[r2SCAN] Ca2Al2O5 (space group Ima2): maximum thickness-shear electromechanical coupling coefficient k² = 2.0 %, maximum e_31,f = 0.71 C/m2, highest figure of merit for piezoelectric energy harvesting = 3.9 GPa
[r2SCAN] Ca2AgIn7 (space group P-4m2): Drude plasma energy ħΩ_p = 4.24 eV, r.m.s. Fermi speed = 9.18 ×10⁵ m/s, resistivity–mean free path product (ρλ) = 26.0 ×10⁻¹⁶ Ω m², ħω_p,min = 2.16 eV, largest intraband plasma frequency = 4.96 eV, product of resistivity and electron mean free path along the most favourable axis = 19.2 ×10⁻¹⁶ Ω m²
[r2SCAN+rVV10] InP(111)B covered by Nd2O2Se(0001): ideal work of separation (W_sep) = 0.991 J/m², shortest film–substrate distance = 2.01 angstrom, interface dipole barrier = -0.101 eV
[r2SCAN] NASICON-type TlTi2(PO4)3, at 300 K: intragrain lattice thermal conductivity along a for a grain size of 100 nm = 1.7 W m⁻¹ K⁻¹, b-axis κ_ph within one 100 nm crystallite = 1.7 W m⁻¹ K⁻¹
[EAM (force field)] Zr-Au compound Zr3Au (space group #123), (110) face, 9.0 Å film: E_surf = 1.3 J/m²
[RPA@r2SCAN] cesium sodium antimonide CsNa2Sb (space group #225) (remark: doubtful: it includes the strain energy of another functional's geometry): formation energy = -0.5 eV atom⁻¹
[r2SCAN] zinc-blende ZnS (space group F-43m), Nb substituting for Zn, 1 in 16: unit cell dimension a = 5.413 angstrom, average distance from the impurity site to the 4 nearest atoms = 2.418 angstrom, change in cell volume per atom = 1.577 %
[r2SCAN+D3(BJ)] 2H-tantalum(IV) sulfide: wavenumber of the lowest-lying optical phonon at the Brillouin zone centre (negative if imaginary) = 25.61 cm⁻¹
[r2SCAN] Fe-Ni-Pt compound Fe2Ni5Pt5 (space group #12): Fe 3d partial density of states at the Fermi level per eV per Fe atom = 0.40, Ni 3d partial density of states at the Fermi level per eV per Ni atom = 0.97, Pt 5d partial density of states at the Fermi level per eV per Pt atom = 0.40
[r2SCAN+D3(BJ)] In3Ga4P6As (space group #8), neutral Va_In (site 2 of 3), 28-atom cell, from the pure elements (remark: doubtful: it includes the strain energy of another functional's geometry): defect formation energy = 4.8 eV
[PBEsol] vanadium nitride V6N (space group #162): density ρ = 6.245 g/cm3, average nearest-neighbor distance = 1.956 angstrom, unit cell dimension a = 4.631 angstrom, unit-cell edge length c = 4.577 angstrom, average first-shell bond length around the V site = 1.956 angstrom
[r2SCAN] B2AsP (space group #122): shortest B–P distance = 1.97 angstrom, shortest B–As distance = 2.07 angstrom
[r2SCAN] Ag-Zn compound Ag7Zn5 (space group #12): formation energy = 0.0 eV atom⁻¹
[r2SCAN] zinc palladium fluoride ZnPdF4 (space group #82): electron effective mass m* = 2.20 m_e
[r2SCAN+rVV10] Bi3AsS6 (space group #11): electron effective mass m* = 0.34 m_e
[r2SCAN] PdNi3Ga3Al (space group R3), neutral Ga-on-Pd antisite, 32-atom cell, from the pure elements: defect formation energy = 1.5 eV